DFT results

Within r2SCAN+rVV10, Ba₂MnTeSe₂ (space group Pnma, orthorhombic) is found to have a unit cell volume of 768.2 Å³ and a number of atoms in the cell of 24.
wurtzite CdO (space group P6₃mc, hexagonal) was studied in MS2, where its unit cell volume (4 atoms) equals 65.83 Å³.
Hg₄Te₃Se (space group P4̄3m, cubic) was studied in DFT-LDA, where its unit cell volume equals 257.8 Å³ and its number of formula units Z equals 1.
SrPd2Sb (space group R-3m) was studied in r2SCAN meta-GGA, where its unit cell volume (hexagonal axes, 12 atoms) equals 286.4 Å³ and its volume per atom equals 23.87 Å³.
the tantalum arsenide TaAs (space group I4₁md, tetragonal) was studied in DFT (PBEsol), where its unit cell volume equals 136.7 Å³ and its number of atoms in the cell equals 8.
the gallium oxide GaO (space group Imm2, orthorhombic) was studied in r2SCAN+D3(BJ)-ATM, where its unit cell volume (8 atoms) equals 121.2 Å³.
the indium gold antimonide InAu₂Sb (space group P6̄m2, hexagonal) was studied in DFT (PBEsol), where its unit cell volume equals 89.49 Å³ and its number of formula units Z equals 1.
Sc7InN8 (space group P4/mmm) was studied in SG4, where its unit cell volume equals 181.7 Å³ and its number of atoms in the cell equals 16.
rock-salt YBi (space group Fm-3m) was studied in PET-OMat-S (machine-learned potential), where its unit cell volume (Z = 4) equals 254.9 Å³ and its volume per atom equals 31.86 Å³.
Within r2SCAN meta-GGA, intermetallic Pd₃ZnAl₂ (space group Pmma, orthorhombic) is found to have a unit cell volume of 169.3 Å³, a number of atoms in the cell of 12 and a volume per atom of 14.11 Å³.
Within WC, the gallium aluminum phosphide GaAlP₂ (space group P4̄m2, tetragonal) is found to have a unit cell volume (4 atoms) of 82.42 Å³.
intermetallic BaGa (space group R3̄m, rhombohedral) was studied in DFT-LDA, where its unit cell volume (hexagonal axes, Z = 6) equals 431.2 Å³ and its volume per atom equals 35.93 Å³.
intermetallic RuCoAg₂Al₆ (space group P3m1, trigonal) was studied in SevenNet-l3i5 (machine-learned potential), where its unit cell volume (10 atoms) equals 160.7 Å³.
the lanthanum yttrium oxide LaYO₃ (space group P3̄m1, trigonal) was studied in PET-OMAD-S (machine-learned potential), where its unit cell volume (Z = 2) equals 147.3 Å³.
LiB₃₂P₃₂ (space group P4̄3m, cubic) was studied in r2SCAN+rVV10, where its unit cell volume (Z = 1) equals 749.4 Å³ and its volume per atom equals 11.53 Å³.
KSCN (space group Cm, monoclinic) was studied in r2SCAN meta-GGA, where its unit cell volume equals 203.0 Å³ and its number of formula units Z equals 2.
Within PET-OMAD-S (machine-learned potential), Cu₄Pb₂SeSTe₄ (space group Cm, monoclinic) is found to have a unit cell volume of 644.7 Å³, a number of formula units Z of 2 and a volume per atom of 26.86 Å³.
Within r2SCAN meta-GGA, In₃Al₂NP₄ (space group R3m, rhombohedral) is found to have a unit cell volume (hexagonal axes) of 641.0 Å³ and a number of formula units Z of 3.
Within r2SCAN+U+rVV10, the cobalt oxide CoO₂ (space group C2/m, monoclinic) is found to have a unit cell volume (Z = 4) of 118.3 Å³.
Within DFT (PBEsol), Cd₃ZnSTe₃ (space group R3m, rhombohedral) is found to have a unit cell volume (hexagonal axes) of 721.7 Å³ and a number of formula units Z of 3.
the cobalt indium carbide Co₃InC (space group Pm3̄m, cubic) was studied in HSE06 hybrid DFT (remark: doubtful: a missing or small moment may come from starting with too little spin, or none), where its unit cell volume (5 atoms) equals 53.45 Å³.
CdTiS3 (space group I-42d) was studied in r2SCAN meta-GGA, where its unit cell volume (Z = 8) equals 1034 Å³.
Within vdW-DF2, intermetallic V₂MoRu (space group Fm3̄m, cubic) is found to have a unit cell volume (Z = 4) of 238.1 Å³.
Within r2SCAN meta-GGA, LaB₂C (space group R3̄m, rhombohedral) is found to have a unit cell volume (hexagonal axes) of 466.6 Å³ and a number of atoms in the cell of 36.
Within DFT (PBEsol), SnSi₃Se₈ (space group C2, monoclinic) is found to have a unit cell volume of 646.0 Å³ and a number of formula units Z of 2.
BaTeO2(SO4) (space group P212121) was studied in r2SCAN meta-GGA, where its unit cell volume (Z = 4) equals 663.8 Å³ and its volume per atom equals 18.44 Å³.
Within DFT-LDA, B2 MgAg is found to have a unit cell volume (Z = 1) of 33.90 Å³ and a volume per atom of 16.95 Å³.
the cadmium zinc selenide CdZnSe₂ (space group Cm, monoclinic) was studied in Stillinger-Weber (force field), where its unit cell volume (16 atoms) equals 401.6 Å³.
the sodium magnesium chloride Na₂Mg₃Cl₈ (space group R3̄m, rhombohedral) was studied in r2SCAN+rVV10, where its unit cell volume (hexagonal axes) equals 894.3 Å³ and its number of atoms in the cell equals 39.
intermetallic SrCaPd₂ (space group P4/mmm, tetragonal) was studied in r2SCAN meta-GGA, where its unit cell volume equals 93.84 Å³, its number of formula units Z equals 1 and its volume per atom equals 23.46 Å³.
the dysprosium manganese silicide DyMnSi (space group Pnma, orthorhombic) was studied in r2SCAN meta-GGA, where its unit cell volume (12 atoms) equals 227.6 Å³.
Ag4In2SnSb (space group Pmm2) was studied in LAK (remark: doubtful: it relaxed to a cell whose proportions differ from the given one's by over 8%), where its unit cell volume (Z = 1) equals 194.2 Å³ and its volume per atom equals 24.28 Å³.